Calculated properties

At the optB86b-vdW level, matlockite (ClFPb) shows a cell volume V of 121.9 Å³ and a number of formula units Z of 2.
At the HSE06 level, YCoSn2 in Cmcm shows a unit cell volume of 322.6 Å³ and a number of formula units Z of 4.
According to r2SCAN+SOC, C₂MoN₄Nb₄W in Cm has a cell volume V of 258.6 Å³, a number of formula units Z of 2 and a volume per atom of 10.77 Å³.
At the r2SCAN level, B₆Fe₂₀Zr₃ in Fm3̄m shows a unit cell volume of 1296 Å³ and a number of atoms in the cell of 116.